| Crystal | Space group | Case | Functional | HSE06 lattice thermal conductivity κ_lat at 300 K, averaged over x, y and z [W/m-K] | κ_L along the lowest-κ direction at 300 K (HSE06, BTE) [W/m-K] | κ_L,max/κ_L,min at 300 K (HSE06, BTE) | avg. phonon linewidth/frequency (300 K, BTE, HSE06) [%] | Coherence fraction κ_C/κ_L at 300 K (HSE06, BTE) [%] |
|---|---|---|---|---|---|---|---|---|
| GeIrP | Pmn21 | temperature: 300 | Boltzmann equation in the hybrid HSE06 | 34.8 | 30.69 | 1.21 | 0.42 | 0.10 |